Simulation summary

| Compound | Space group | Functional | Cohesive energy per volume by AFQMC [eV/Å³] |
|---|---|---|---|
| YSc5N6 | C2/m, monoclinic | derived from r2SCAN and from AFQMC on cohesion (with the RPA's size correction) | 0.546 |